Calculated properties

| Compound | Space group | Method | Result |
|---|---|---|---|
| indium aluminum chromium fluoride InAlCrF<sub>6</sub> | C2, monoclinic | r²SCAN+U | hull distance 105 meV/atom; ρ<sub>calc</sub> 3.54 g cm⁻³ |
| sodium zinc oxide Na<sub>4</sub>ZnO<sub>3</sub> | Cc, monoclinic | r2SCAN | hull distance 28 meV/atom; crystal binding energy relative to isolated atoms 3.25 eV/atom; ρ<sub>calc</sub> 2.91 g cm⁻³ |
| rubidium copper iron chloride RbCuFe<sub>2</sub>Cl<sub>8</sub> | C2/m, monoclinic | r²SCAN+U+rVV10 | hull distance 62 meV/atom; ρ<sub>calc</sub> 2.85 g cm⁻³ |
| potassium protactinium fluoride K<sub>2</sub>PaF<sub>6</sub> | P4<sub>2</sub>/mnm, tetragonal | r2SCAN | hull distance 59 meV/atom; crystal binding energy relative to isolated atoms 5.15 eV/atom; ρ<sub>calc</sub> 3.68 g cm⁻³; ΔH<sub>f</sub> (incl. SOC) -3.667 eV/atom |
| Ra(BF<sub>4</sub>)<sub>2</sub> | C2/m, monoclinic | r2SCAN | hull distance 0.0 meV/atom; crystal binding energy relative to isolated atoms 5.39 eV/atom; ρ<sub>calc</sub> 4.55 g cm⁻³; ΔH<sub>f</sub> (incl. SOC) -3.488 eV/atom |
| cesium beryllium chloride Cs<sub>2</sub>BeCl<sub>4</sub> | Pnma, orthorhombic | r²SCAN+rVV10 | hull distance 0.0 meV/atom; crystal binding energy relative to isolated atoms 3.71 eV/atom; ρ<sub>calc</sub> 3.31 g cm⁻³ |
| barium calcium copper fluoride Ba<sub>2</sub>CaCu<sub>3</sub>F<sub>14</sub> | C2/c, monoclinic | r2SCAN | hull distance 0.0 meV/atom; crystal binding energy relative to isolated atoms 4.42 eV/atom; ρ<sub>calc</sub> 4.86 g cm⁻³ |
| strontium gallium tantalate | I4/m, tetragonal | r2SCAN | hull distance 0.0 meV/atom; crystal binding energy relative to isolated atoms 6.19 eV/atom; ρ<sub>calc</sub> 7.07 g cm⁻³; ΔH<sub>f</sub> (incl. SOC) -3.050 eV/atom |